Computed values

At the DFT (r2SCAN) level, monoclinic CsBaSiO3(OH) (P21) shows an electrons per atom (filled shells, Si 3p) of 0.9, a band centre from the valence band top (filled shells, Si 3p) of -3.35 eV, an electrons per atom (filled shells, O 2p) of 5.3 and a band centre from the valence band top (filled shells, O 2p) of -1.88 eV.

According to DFT (r2SCAN), hexagonal InGa3Sn3 (P63/m) has an electrons per atom (filled shells, In 5s) of 1.4, a band centre from the Fermi level (filled shells, In 5s) of -4.51 eV, an electrons per atom (filled shells, In 5p) of 1.7, a band centre from the Fermi level (filled shells, In 5p) of -4.04 eV, an electrons per atom (filled shells, Ga 4s) of 1.3 and a band centre from the Fermi level (filled shells, Ga 4s) of -5.20 eV.

At the r2SCAN+rVV10 level, monoclinic Rb2BaSn2Te4 (C2/m) shows an electrons per atom (filled shells, Rb 4p) of 6.0, a band centre from the valence band top (filled shells, Rb 4p) of -11.69 eV, an electrons per atom (filled shells, Ba 5p) of 6.0, a band centre from the valence band top (filled shells, Ba 5p) of -13.34 eV, an electrons per atom (filled shells, Sn 5s) of 1.7 and a band centre from the valence band top (filled shells, Sn 5s) of -6.45 eV.

According to DFT (r2SCAN), Ca3Ag2In (P4/mmm) has an electrons per atom (filled shells, Ag 4d) of 9.9, a band centre from the Fermi level (filled shells, Ag 4d) of -4.95 eV, an electrons per atom (filled shells, In 5s) of 1.6, a band centre from the Fermi level (filled shells, In 5s) of -5.11 eV, an electrons per atom (filled shells, In 5p) of 2.9 and a band centre from the Fermi level (filled shells, In 5p) of -1.39 eV.

According to DFT (r2SCAN), tetragonal Ni3RhPt2 (P4/mmm) has an electrons per atom (filled shells, Ni 3d) of 8.7, a band centre from the Fermi level (filled shells, Ni 3d) of -2.16 eV, an electrons per atom (filled shells, Rh 4d) of 8.3, a band centre from the Fermi level (filled shells, Rh 4d) of -2.90 eV, an electrons per atom (filled shells, Pt 5d) of 9.0 and a band centre from the Fermi level (filled shells, Pt 5d) of -3.73 eV.

At the r2SCAN+rVV10 level, monoclinic BiSn4Se7 (Cm) shows an electrons per atom (filled shells, Se 4p) of 4.5 and a band centre from the Fermi level (filled shells, Se 4p) of -3.03 eV.

At the DFT (r2SCAN) level, cubic MoSI (F-43m) shows an electrons per atom (filled shells, Mo 4d) of 5.2, a band centre from the valence band top (filled shells, Mo 4d) of -2.59 eV, an electrons per atom (filled shells, S 3p) of 4.3, a band centre from the valence band top (filled shells, S 3p) of -3.80 eV, an electrons per atom (filled shells, I 5p) of 5.1 and a band centre from the valence band top (filled shells, I 5p) of -3.18 eV.

According to DFT (r2SCAN), Sc6As2P3S (C2/m) has an electrons per atom (filled shells, P 3p) of 4.1, a band centre from the Fermi level (filled shells, P 3p) of -3.18 eV, an electrons per atom (filled shells, S 3p) of 4.8 and a band centre from the Fermi level (filled shells, S 3p) of -4.83 eV.

According to r2SCAN+rVV10, monoclinic VP5O15 (P21/m) has an electrons per atom (filled shells, V 3d) of 2.9, a band centre from the Fermi level (filled shells, V 3d) of -4.03 eV, an electrons per atom (filled shells, P 3p) of 1.0, a band centre from the Fermi level (filled shells, P 3p) of -6.48 eV, an electrons per atom (filled shells, O 2p) of 4.8 and a band centre from the Fermi level (filled shells, O 2p) of -4.09 eV.

At the DFT (r2SCAN) level, orthorhombic YPdIn2 (Cmcm) shows an electrons per atom (filled shells, Y 4d) of 2.0, a band centre from the Fermi level (filled shells, Y 4d) of -2.20 eV, an electrons per atom (filled shells, Pd 4d) of 9.3, a band centre from the Fermi level (filled shells, Pd 4d) of -3.36 eV, an electrons per atom (filled shells, In 5s) of 1.1 and a band centre from the Fermi level (filled shells, In 5s) of -6.03 eV.

According to DFT (r2SCAN), hexagonal Sr2Cu6As3 (P-62m) has an electrons per atom (filled shells, Cu 3d) of 9.8, a band centre from the Fermi level (filled shells, Cu 3d) of -2.91 eV, an electrons per atom (filled shells, As 4s) of 1.7, a band centre from the Fermi level (filled shells, As 4s) of -11.15 eV, an electrons per atom (filled shells, As 4p) of 4.5 and a band centre from the Fermi level (filled shells, As 4p) of -3.09 eV.

According to DFT (r2SCAN), ZrTiPdAu (P4mm) has an electrons per atom (filled shells, Au 5d) of 9.6 and a band centre from the Fermi level (filled shells, Au 5d) of -5.11 eV.

According to r2SCAN+rVV10, Tl2Sn2S3 (C2/c) has an electrons per atom (filled shells, Tl 6s) of 1.8, a band centre from the valence band top (filled shells, Tl 6s) of -4.59 eV, an electrons per atom (filled shells, Tl 6p) of 1.1, an electrons per atom (filled shells, Sn 5s) of 1.7, a band centre from the valence band top (filled shells, Sn 5s) of -5.57 eV and an electrons per atom (filled shells, Sn 5p) of 1.8.

According to DFT (r2SCAN), trigonal RbAgHfF6 (P-31c) has an electrons per atom (filled shells, F 2p) of 5.6 and a band centre from the valence band top (filled shells, F 2p) of -3.61 eV.

According to DFT (r2SCAN), hexagonal NbMnGe (P-62m) has an electrons per atom (filled shells, Nb 4d) of 4.5, a band centre from the Fermi level (filled shells, Nb 4d) of -2.37 eV, an electrons per atom (filled shells, Mn 3d) of 5.7, a band centre from the Fermi level (filled shells, Mn 3d) of -2.67 eV, an electrons per atom (filled shells, Ge 4s) of 1.3 and a band centre from the Fermi level (filled shells, Ge 4s) of -9.79 eV.

At the r2SCAN+U level, monoclinic BaMnFeF7 (P21/c) shows an electrons per atom (filled shells, Ba 5p) of 6.0, a band centre from the valence band top (filled shells, Ba 5p) of -11.25 eV, an electrons per atom (filled shells, Mn 3d) of 5.1, a band centre from the valence band top (filled shells, Mn 3d) of -1.77 eV, an electrons per atom (filled shells, Fe 3d) of 5.5 and a band centre from the valence band top (filled shells, Fe 3d) of -7.00 eV.